Calculated properties

Calculations on CsCl-type MoTa with PET-OMat-S (machine-learned potential) yield a volume of the unit cell (2 atoms) of 33.69 Å³.